First-principles data

Fr2YbF4 (I4/mmm)
functional: r2SCAN
formation energy: -3.35 eV/atom

Na3Ce2USe6 (sodium cerium uranium selenide) (C2/m, no. 12)
functional: r²SCAN+rVV10
sizes of spin moments (with spin-orbit coupling, Ce): 1.04 μB
sizes of spin moments (with spin-orbit coupling, U): 2.48 μB
net spin moment (with spin-orbit coupling): 4.87 μB per formula unit